Calculated properties

| Compound | Space group | System | Theory | Remark | Result | observed |
|---|---|---|---|---|---|---|
| amorphous In2O3–Ga2O3–GeO2 (41.7 mol% In2O3, 25 mol% Ga2O3, 33.3 mol% GeO2) | - | - | r²SCAN+rVV10 | a learned potential made the glass | density d 5.97 g cm⁻³ | - |
| Pb2CdSnSe2S2 | Pm | 1 + 1 superlattice | DFT-r2SCAN | - | ρ_calc 6.968 g cm⁻³; average distance from each atom to its closest neighbor 2.870 Å; a 7.212 Å; lattice constant b 4.173 Å; unit cell dimension c 7.284 Å; conventional unit cell angle β 109.4 deg | - |
| amorphous HfO2–SiO2–Y2O3 (64.8 mol% HfO2, 25.3 mol% SiO2, 9.9 mol% Y2O3) | - | - | r²SCAN+rVV10 | a learned potential made the glass | density d 7.06 g cm⁻³ | - |
| TiCo2PtSi4 | Pm | - | DFT-PBEsol | - | ρ_calc 7.314 g cm⁻³; average distance from each atom to its closest neighbor 2.346 Å; a 5.490 Å; lattice constant b 3.199 Å; unit cell dimension c 6.117 Å; conventional unit cell angle β 91.11 deg | - |
| NaAgSe | Cmme | - | DFT-PBEsol | - | ρ_calc 4.379 g cm⁻³; average distance from each atom to its closest neighbor 2.595 Å; a 6.938 Å; unit cell dimension c 5.615 Å; average of the 2 shortest interatomic distances from the Se site 2.448 Å | - |
| Sb8S3 | P2_1/m | - | rev-vdW-DF2 | - | ρ_calc 5.72 g cm⁻³; DOS at the Fermi level 0.10 per eV per atom | - |
| amorphous Ta2O5-Nb2O5 (molar ratio 55:45) | - | - | r²SCAN+rVV10 | a learned potential made the glass; the cells have voids | density d 5.71 g cm⁻³ | - |
| C3H12BN | P21/c | - | r²SCAN+rVV10 | - | ρ_calc 0.90 g cm⁻³ | - |
| Pb3Cu8ZnO8 | P2 | - | r²SCAN+U | - | ρ_calc 7.54 g cm⁻³; energy above the lowest-energy combination of other phases 43 meV per atom | - |
| amorphous SiO2–MgO–Al2O3 (66.3 mol% SiO2, 28.4 mol% MgO, 5.3 mol% Al2O3) | - | - | r²SCAN+rVV10 | a learned potential made the glass | volumetric mass density 2.571 g cm⁻³; Young's modulus 83.137 GPa; mean cationic coordination number ⟨CN⟩ 4.209; average distance between bonded atoms 1.757 Å; per-atom formation energy -2.988 eV atom⁻¹ | - |
| amorphous ZrO2-SiO2 (molar ratio 72:28) | - | - | r²SCAN+rVV10 | a learned potential made the glass | density d 4.58 g cm⁻³ | - |
| CaZr4Ir5 | P4/mmm | - | DFT-r2SCAN | elastically unstable | ρ_calc 12.3 g cm⁻³ | - |
| Mg3Bi2 | P4_2/nmc | - | DFT-r2SCAN | - | ρ_calc 5.21 g cm⁻³; energy above the lowest-energy combination of other phases 7 meV per atom; E_coh 2.26 eV atom⁻¹ | Mg3Bi2 (P-3m1): density = 5.945 g/cm³ (298 K) |
| Ba5SrAuScHf2Ti2O18 | P3m1 | - | DFT-r2SCAN | - | ρ_calc 6.89 g cm⁻³; energy above the lowest-energy combination of other phases 34 meV per atom; E_coh 6.19 eV atom⁻¹ | - |
| MoNb5N6 | P-6m2 | - | DFT-r2SCAN | - | ρ_calc 8.452 g cm⁻³; average distance from each atom to its closest neighbor 2.195 Å; a 2.959 Å; unit cell dimension c 16.71 Å; average of the 6 shortest interatomic distances from the Mo site 2.170 Å | - |
| La3InC | Pm-3m | - | DFT-r2SCAN | - | ρ_calc 6.23 g cm⁻³; E_coh 4.82 eV atom⁻¹; DOS at the Fermi level 0.55 per eV per atom | - |